DFT results

- rhombohedral LiFe2IO6 (No. 146): hybrid DFT (HSE06) unit cell volume (hexagonal axes) 345.1 Å³, number of formula units Z 3
- rhombohedral ordered AlP0.5Sb0.5 (No. 160): MS-PBEl unit cell volume (hexagonal axes) 301.8 Å³, number of atoms in the cell 12
- tetragonal Li2AgSO4F (No. 111): DFT (PBEsol) unit cell volume 104.8 Å³, number of formula units Z 1, volume per atom 11.64 Å³
- orthorhombic Cu2HgGeSe2Te2 (No. 42): DFT (PBEsol) unit cell volume (Z = 4) 810.2 Å³